Computed values

We ran MEAM (force field) on Pd5Ni7 (C2/m) and found that its conventional cell volume is 307.0 Å³ and its number of atoms in the cell is 24.